Calculated properties

Q: What does rev-vdW-DF2 give for a sheet of monoclinic HfSnSe4 (P2/m) (3-layer)?
A: The calculated band gap E_g is 0.0 eV.

Q: What does PET-OMAD-S (machine-learned potential) give for trigonal Al2NP (P3m1) (remark: without LO-TO splitting)?
A: The highest-frequency Γ mode without LO–TO splitting is 665 1/cm.